compound, space group, case, method, remark, result
β-Ga₁.₅Al₀.₅O₃/β-Al₀.₇₅In₀.₅Ga₀.₇₅O₃ heterojunction grown on β-Ga₂O₃(001), -, -, a dielectric-dependent hybrid+SOC, this method failed a lab check: barrier for holes, valence-band edge of the first layer above that of the second layer -0.0895 eV
cubic Ta₆NbGa, Pm3̄, -, DFT (r2SCAN), -, intensity reflection coefficient at 450 nm 56 %; intensity reflection coefficient at 550 nm 61 %; intensity reflection coefficient at 633 nm 62 %; intensity reflection coefficient at 650 nm 63 %
trigonal As₃Se₂S, P3̄m1, -, vdW-DF-cx, -, volume per atom 22 Å3/atom
trigonal Mg₃Cd₂HgSe₆, P3m1, at 8 GPa, DFT (LDA), -, calculated Eg (direct) 1.056 eV
ZrRh2Zn, P4/mmm, -, DFT (r2SCAN), -, "ε″ (interband, 0.5 eV) 11; ε″ (interband, 0.75 eV) 12; ε″ (interband, 1 eV) 24; ε″ (interband, 1.25 eV) 27; ε″ (interband, 1.5 eV) 34; ε″ (interband, 2 eV) 27"
tetragonal Mg₃(SO₄)₂(SeO₄), I4₁/amd, -, DFT (r2SCAN), -, ρ 3.54 g/cm3; decomposition energy ΔEd (compound minus competing phases) 83 meV/atom; E_coh per atom 4.50 eV/atom
monoclinic Hg₂SO₄, P2/c, -, r2SCAN and r2SCAN+rVV10, -, highest polar longitudinal optical phonon frequency 1226 1/cm
monoclinic RbCuInCl₆, C2, -, r2SCAN+rVV10 shifted to the HSE06 gap, -, photon energy at which the direct absorption coefficient reaches 1 μm⁻¹ 3.15 eV; calculated absorption onset energy minus bandgap 0.22 eV; photon energy at which the direct absorption coefficient reaches 10 μm⁻¹ 4.09 eV; direct absorption coefficient at 589 nm 0.00 per μm; ideal solar cell efficiency for a 0.5 μm thick absorber with direct absorption only 1.1 %
4H-SnS₂, P6₃mc, "+2% uniaxial strain along [11-20], other dimensions held", HSE06+D3, -, mean nearest-neighbour (NN) spacing 2.549 angstrom; d_min(Sn–first shell) 2.549 angstrom; distance from Sn to its farthest first-shell neighbor 2.577 angstrom
cubic Sc₂GeSe₄, Fd3̄m, -, r2SCAN and r2SCAN+rVV10, -, high-frequency dielectric constant ε∞ 13.2; lattice contribution to the permittivity ε_latt 8.21; refractive index 3.63; optical birefringence 0.000; electronic zero-frequency reflectivity R(0) 0.323; electronic polarizability αe 34.1 Å³ per formula unit
triclinic PbU₃O₈, P1̄, -, r2SCAN+U, -, conduction-band density-of-states effective mass 9.5 m₀; CB effective density of states at 300 K 7.4e+20 per cm³; CB1–CB2 separation within the CBM spin channel 0.00 eV; energy of the opposite-spin conduction band minimum above the CBM 0.41 eV; effective mass of a hole (m*h) 5.7 m₀; hole DOS mass mdh 4.0 m₀
rhombohedral Y₂AsO, R3̄m, -, DFT (r2SCAN), -, "plasma frequency ωp 4.21 eV; root-mean-square Fermi velocity 6.00 ×10⁵ m/s; electrical resistivity times electron MFP 17.4 ×10⁻¹⁶ Ω m²; ħω_p,min 3.72 eV; maximum plasma energy ħω_p 5.04 eV; figure of merit ρλ along the optimal transport axis 13.0 ×10⁻¹⁶ Ω m²"
monoclinic Ba₅PdAg₂, C2/c, -, DFT (r2SCAN), -, shear modulus 6.6 GPa; E 17.5 GPa; Poisson's ratio σ 0.32; ρ 4.90 g/cm3; bulk modulus B 15.9 GPa; elastic anisotropy (universal index) 0.87
triclinic C₃₀H₂₀Cl₂, P1̄, -, r2SCAN+rVV10 shifted to the HSE06 gap, -, RI at 589 nm (37° from the c axis) 1.67; RI at 589 nm (55° from the c axis) 2.20; refractive index at 589 nm in a direction 36° from the a axis 3.42
C13H9N3O, Cc, -, r2SCAN+rVV10 shifted to the HSE06 gap, -, RI (long-wavelength limit) 2.11; high-frequency dielectric constant ε∞ 4.46; RI at 589 nm 2.68; Δn(λ → ∞) 1.249; birefringence at 589 nm 2.353; photon energy at which the direct absorption coefficient reaches 1 μm⁻¹ 2.36 eV
SrCu4Bi, F-43m, -, DFT (r2SCAN), -, EFG tensor eigenvalue Vzz for Sr 0.00 ×10²¹ V/m²; EFG tensor eigenvalue Vzz for Cu -5.34 ×10²¹ V/m²; η of the EFG at Cu 0.00; magnitude of CQ(Cu) 28.4 MHz; Cu NQR frequency ν_NQR (highest line) 14.2 MHz; EFG tensor eigenvalue Vzz for Bi 0.00 ×10²¹ V/m²